Calculations on Tl2PbBr4 (C2/m) with mBEEF yield a unit cell volume of 537.7 Å³ and a number of atoms in the cell of 14. With PBEsol0+SOC, we obtain for Cl2I2In2RbTl (#10) a unit cell volume (8 atoms) of 309.6 Å³ and a volume per atom of 38.70 Å³. Calculations on AgRhTe4 (silver rhodium telluride) (#14) with r²SCAN+rVV10 yield a volume of the unit cell of 301.3 Å³ and a number of formula units Z of 2. Calculations on LaPtNiAl (R3m) with PBEsol yield a unit cell volume (hexagonal axes) of 231.2 Å³ and a number of atoms in the cell of 12. With r²SCAN, we obtain for HLi2O4Ta (#82) a unit cell volume (64 atoms) of 615.7 Å³. With PBEsol, we obtain for HgBr3 (mercury bromide) (#5) a cell volume V (16 atoms) of 572.3 Å³. With PET-MAD-S 1.6 (machine-learned potential), we obtain for Al2C (aluminum carbide) (#164) a unit cell volume of 36.21 Å³ and a number of atoms in the cell of 3. Calculations on Cu3PtO4 (P2/c) with r²SCAN yield a cell volume V (16 atoms) of 180.8 Å³. With r²SCAN, we obtain for LiBaHgF6 (P312) a conventional cell volume of 147.2 Å³ and a number of atoms in the cell of 9. With PBEsol+D3(BJ), we obtain for Zn3N2 (P63/mmc) a cell volume of 112.6 Å³ and a number of formula units Z of 2. With PBEsol, we obtain for Zr4Ta4SiGe3 (Pm) a volume of the conventional unit cell of 215.2 Å³ and a number of atoms in the cell of 12. With PBEsol+D3(BJ), we obtain for BaCdBiH (P4/nmm) a cell volume (8 atoms) of 186.1 Å³. Calculations on the V-Sn compound V2Sn (#139) with PBEsol yield a unit-cell volume of 92.29 Å³, a number of atoms in the cell of 6 and a volume per atom of 15.38 Å³. With r²SCAN, we obtain for BaLaZnRuO6 (P1) a conventional cell volume (Z = 1) of 127.9 Å³. Calculations on BaSrMgAs2 (barium strontium magnesium arsenide) (#36) with MACE-MPA-0 (machine-learned potential) yield a volume of the unit cell of 614.4 Å³, a number of formula units Z of 4 and a volume per atom of 30.72 Å³. Calculations on the Cu-Sn compound Cu3Sn (#194) with r²SCAN+D3(BJ)-ATM yield a conventional cell volume (8 atoms) of 111.0 Å³ and a volume per atom of 13.88 Å³. Calculations on SSc2Se2 (#70) with r²SCAN+rVV10 yield a volume of the conventional unit cell (Z = 16) of 1827 Å³. With PBEsol, we obtain for Ca2MgSe3 (calcium magnesium selenide) (#71) a volume of the conventional unit cell (12 atoms) of 284.4 Å³. With PBEsol, we obtain for ScCu2Si2 (scandium copper silicide) (#129) a volume of the unit cell (Z = 2) of 142.8 Å³. Calculations on InGaO3 (R-3) with MACE-MPA-0 (machine-learned potential) yield a conventional cell volume (hexagonal axes, 30 atoms) of 346.2 Å³. Calculations on B3GaN4 (#44) with r²SCAN+D4 yield a unit-cell volume (16 atoms) of 167.2 Å³ and a volume per atom of 10.45 Å³. With MACE-MPA-0 (machine-learned potential), we obtain for CoNi2Pt3Al6 (Pm) a unit cell volume of 159.8 Å³ and a number of formula units Z of 1. With LDA, we obtain for CsCl-type cesium bromide a unit cell volume (2 atoms) of 70.62 Å³. With r²SCAN, we obtain for the Zr-Tl-Al compound ZrTlAl2 (#123) a cell volume V of 77.29 Å³ and a number of formula units Z of 1.